At the r²SCAN level, LaYNiPd (space group Amm2) shows a reflectance (450 nm) of 49 %, a reflectance (550 nm) of 50 %, a reflectance (633 nm) of 54 % and a reflectance (650 nm) of 54 %. According to r²SCAN, Ca2NbNi3As4 (space group P-4m2, tetragonal) has a reflectance (450 nm) of 39 %, a reflectance (550 nm) of 45 %, a reflectance (633 nm) of 45 % and a reflectance (650 nm) of 45 %. At the r²SCAN level, Y4PS3 (space group Pm-3m) shows a reflectance (450 nm) of 10 %, a reflectance (550 nm) of 30 %, a reflectance (633 nm) of 74 % and a reflectance (650 nm) of 77 %. At the r²SCAN level, PuNi3-type NdIr3 shows a reflectance (450 nm) of 60 %, a reflectance (550 nm) of 61 %, a reflectance (633 nm) of 66 % and a reflectance (650 nm) of 66 %. According to r²SCAN, Sc2NiIr (space group Fm-3m, cubic) has a reflectance (450 nm) of 32 %, a reflectance (550 nm) of 34 %, a reflectance (633 nm) of 51 % and a reflectance (650 nm) of 53 %. At the r²SCAN level, Ta10Ga6N (space group P-31m, trigonal) shows a reflectance (450 nm) of 51 %, a reflectance (550 nm) of 56 %, a reflectance (633 nm) of 53 % and a reflectance (650 nm) of 52 %. According to r²SCAN, Sr5InGa5 (space group P-6m2) has a reflectance (450 nm) of 51 %, a reflectance (550 nm) of 56 %, a reflectance (633 nm) of 53 % and a reflectance (650 nm) of 54 %. According to r²SCAN, NiCu2Zn5 (space group I4/mmm, tetragonal) has a reflectance (450 nm) of 61 %, a reflectance (550 nm) of 58 %, a reflectance (633 nm) of 52 % and a reflectance (650 nm) of 53 %. At the r²SCAN level, LaYIn2 (space group P4/mmm) shows a reflectance (450 nm) of 61 %, a reflectance (550 nm) of 61 %, a reflectance (633 nm) of 61 % and a reflectance (650 nm) of 62 %. According to r²SCAN, ScZr3Nb (space group P-1, triclinic) has a reflectance (450 nm) of 58 %, a reflectance (550 nm) of 57 %, a reflectance (633 nm) of 59 % and a reflectance (650 nm) of 59 %. According to r²SCAN, Sc3RhPd2Sn3 (space group P-62m, hexagonal) has a reflectance (450 nm) of 45 %, a reflectance (550 nm) of 54 %, a reflectance (633 nm) of 53 % and a reflectance (650 nm) of 53 %. At the r²SCAN level, WMo15 (space group Cmmm, orthorhombic) shows a reflectance (450 nm) of 60 %, a reflectance (550 nm) of 59 %, a reflectance (633 nm) of 59 % and a reflectance (650 nm) of 59 %. At the r²SCAN level, NbPd6Au (space group P4/mmm, tetragonal) shows a reflectance (450 nm) of 62 %, a reflectance (550 nm) of 66 %, a reflectance (633 nm) of 68 % and a reflectance (650 nm) of 68 %. At the r2SCAN+rVV10 level, zinc-blende indium monobismuthide shows a reflectance (450 nm) of 36 %, a reflectance (550 nm) of 37 %, a reflectance (633 nm) of 41 % and a reflectance (650 nm) of 41 %. At the r²SCAN level, NdNiIn (space group P-62m, hexagonal) shows a reflectance (450 nm) of 53 %, a reflectance (550 nm) of 57 %, a reflectance (633 nm) of 56 % and a reflectance (650 nm) of 55 %. At the r²SCAN level, Mg2Ni6C (space group Fm-3m, cubic) shows a reflectance (450 nm) of 45 %, a reflectance (550 nm) of 50 %, a reflectance (633 nm) of 57 % and a reflectance (650 nm) of 60 %. According to r²SCAN, NpIr2B2C (space group I4/mmm) has a reflectance (450 nm) of 50 %, a reflectance (550 nm) of 48 %, a reflectance (633 nm) of 50 % and a reflectance (650 nm) of 51 %. According to r²SCAN, Y3Rh2Ga4 (space group C2/m, monoclinic) has a reflectance (450 nm) of 48 %, a reflectance (550 nm) of 53 %, a reflectance (633 nm) of 59 % and a reflectance (650 nm) of 60 %. According to r²SCAN, NbCrMn4 (space group F-43m, cubic) has a reflectance (450 nm) of 57 %, a reflectance (550 nm) of 57 %, a reflectance (633 nm) of 58 % and a reflectance (650 nm) of 58 %. At the r²SCAN level, AgAu2Zn (space group Cmmm) shows a reflectance (450 nm) of 55 %, a reflectance (550 nm) of 75 %, a reflectance (633 nm) of 83 % and a reflectance (650 nm) of 85 %. According to r²SCAN, ZrSb2 (space group Pnnm) has a reflectance (450 nm) of 52 %, a reflectance (550 nm) of 50 %, a reflectance (633 nm) of 52 % and a reflectance (650 nm) of 52 %. According to r²SCAN, Cu3Zn (space group I4/mmm) has a reflectance (450 nm) of 51 %, a reflectance (550 nm) of 77 %, a reflectance (633 nm) of 93 % and a reflectance (650 nm) of 94 %. According to r²SCAN, Cu8Ge2Si (space group Immm, orthorhombic) has a reflectance (450 nm) of 46 %, a reflectance (550 nm) of 45 %, a reflectance (633 nm) of 54 % and a reflectance (650 nm) of 61 %. At the r²SCAN level, Nb2Co3Rh3 (space group Pmmm, orthorhombic) shows a reflectance (450 nm) of 65 %, a reflectance (550 nm) of 66 %, a reflectance (633 nm) of 64 % and a reflectance (650 nm) of 64 %. At the r²SCAN level, HfPdAs (space group I4/mmm, tetragonal) shows a reflectance (450 nm) of 49 %, a reflectance (550 nm) of 51 %, a reflectance (633 nm) of 47 % and a reflectance (650 nm) of 46 %. At the r2SCAN+rVV10 level, Y6MgTe8 (space group Fm-3m, cubic) shows a reflectance (450 nm) of 27 %, a reflectance (550 nm) of 13 %, a reflectance (633 nm) of 9 % and a reflectance (650 nm) of 10 %. According to r²SCAN, CaAu5Zn2 (space group Immm, orthorhombic) has a reflectance (450 nm) of 64 %, a reflectance (550 nm) of 76 %, a reflectance (633 nm) of 77 % and a reflectance (650 nm) of 77 %. According to r²SCAN, Y2IrSe (space group R-3m, rhombohedral) has a reflectance (450 nm) of 30 %, a reflectance (550 nm) of 43 %, a reflectance (633 nm) of 44 % and a reflectance (650 nm) of 44 %. At the r²SCAN level, Ba2Au4Ga3Si (space group P-4m2, tetragonal) shows a reflectance (450 nm) of 60 %, a reflectance (550 nm) of 65 %, a reflectance (633 nm) of 62 % and a reflectance (650 nm) of 61 %. According to r²SCAN, B2 LaTl has a reflectance (450 nm) of 53 %, a reflectance (550 nm) of 63 %, a reflectance (633 nm) of 63 % and a reflectance (650 nm) of 63 %. At the r²SCAN level, MoIr2Zn2 (space group Cmmm, orthorhombic) shows a reflectance (450 nm) of 61 %, a reflectance (550 nm) of 60 %, a reflectance (633 nm) of 61 % and a reflectance (650 nm) of 61 %. According to r²SCAN, ZrRuPtIn (space group I-4m2, tetragonal) has a reflectance (450 nm) of 54 %, a reflectance (550 nm) of 53 %, a reflectance (633 nm) of 52 % and a reflectance (650 nm) of 52 %.